According to r²SCAN, MoW6 (R-3, rhombohedral) has a cell volume (hexagonal axes) of 332.8 Å³ and a number of atoms in the cell of 21.

At the r²SCAN level, AlHf4Re3 (Pmmm, orthorhombic) shows a conventional cell volume (Z = 1) of 141.4 Å³.

According to r2SCAN+rVV10, SrZnAs2 (Imm2) has a cell volume V of 363.2 Å³ and a number of formula units Z of 4.

According to MACE-MPA-0 (machine-learned potential), H4SY2 (R-3m, rhombohedral) has a volume of the conventional unit cell (hexagonal axes) of 250.7 Å³ and a number of formula units Z of 3.

According to revPBE, C2CrTa (P4/mmm, tetragonal) has a unit cell volume (Z = 1) of 41.85 Å³.

At the MS1 level, As2In4PSb (I-4, tetragonal) shows a unit cell volume (16 atoms) of 472.8 Å³.

At the AM05 level, Ge2Si3Sn (I-4m2, tetragonal) shows a unit cell volume of 280.0 Å³ and a number of atoms in the cell of 12.

According to r2SCAN+U, FeVO3 (R32) has a cell volume (hexagonal axes, Z = 6) of 305.4 Å³.

According to rev-vdW-DF2, CdS6Sn5 (Cmm2, orthorhombic) has a conventional cell volume (Z = 2) of 598.4 Å³.

According to LDA, MoTi2C2Si (P-6m2) has a volume of the unit cell of 137.1 Å³ and a number of formula units Z of 2.

At the PET-OMat-S+D3(BJ) (machine-learned potential) level, Al2LuN3 (Imm2, orthorhombic) shows a unit cell volume of 145.9 Å³ and a number of atoms in the cell of 12.

According to PBEsol, D03-ordered AlFe3 has a unit-cell volume (16 atoms) of 181.5 Å³.

At the PBEsol level, AlPd3 (Pm-3m, cubic) shows a conventional cell volume of 57.01 Å³, a number of atoms in the cell of 4 and a volume per atom of 14.25 Å³.

At the PBEsol level, Al2InN4Y (Pmmm, orthorhombic) shows a volume of the conventional unit cell (Z = 1) of 90.33 Å³.

At the r²SCAN level, HfRuW (Cmcm, orthorhombic) shows a unit-cell volume (Z = 8) of 411.1 Å³.

At the r²SCAN level, Hg2O3Zn (Cmc2_1, orthorhombic) shows a volume of the unit cell of 368.9 Å³ and a number of formula units Z of 4.

According to optB88-vdW, 1T-HfTe2 has a cell volume of 95.20 Å³ and a number of atoms in the cell of 3.

At the PBEsol level, HfTi2N (Cmc21) shows a unit-cell volume of 232.1 Å³, a number of formula units Z of 4 and a volume per atom of 14.51 Å³.

At the MACE-MPA-0 (machine-learned potential) level, SrZrPd4Al4 (P4mm) shows a conventional cell volume (Z = 1) of 187.1 Å³ and a volume per atom of 18.71 Å³.

According to r²SCAN, CoU (I2_13, cubic) has a conventional cell volume of 245.1 Å³, a number of atoms in the cell of 16 and a volume per atom of 15.32 Å³.

According to PBEsol, zinc-blende HgTe has a volume of the conventional unit cell of 276.8 Å³, a number of formula units Z of 4 and a volume per atom of 34.60 Å³.

According to r²SCAN, Al4Ga2PdY (P4/mmm, tetragonal) has a unit-cell volume (Z = 1) of 144.7 Å³.

According to PBE, HfZr3O8 (I-42m) has a cell volume of 276.2 Å³ and a number of formula units Z of 2.

At the PBEsol level, quaternary Heusler CoMnRhSn shows a volume of the conventional unit cell (Z = 4) of 224.4 Å³.

At the r²SCAN level, Ga6Ti5 (Cmmm, orthorhombic) shows a unit cell volume of 347.9 Å³, a number of atoms in the cell of 22 and a volume per atom of 15.81 Å³.

At the optB86b-vdW level, Ta2Te3 (C2/m, monoclinic) shows a unit cell volume (Z = 4) of 523.8 Å³.

According to r²SCAN, L12 Rh3Sc has a cell volume V (4 atoms) of 59.15 Å³.

According to PBEsol, Hg2MgSe5Sn2 (R3m, rhombohedral) has a unit cell volume (hexagonal axes, Z = 3) of 711.8 Å³.

At the r2SCAN+rVV10 level, GeI2Pm2 (P-3m1, trigonal) shows a volume of the conventional unit cell (Z = 1) of 173.3 Å³.

According to PBEsol, Al2As2InSb (Imm2, orthorhombic) has a unit cell volume (Z = 2) of 317.3 Å³.

According to r2SCAN+rVV10, As2O7Zn2 (P-3, trigonal) has a unit-cell volume of 232.3 Å³, a number of formula units Z of 2 and a volume per atom of 10.56 Å³.

At the r2SCAN+U+rVV10 level, WTeCl9 (P-1) shows a cell volume V of 589.6 Å³ and a number of formula units Z of 2.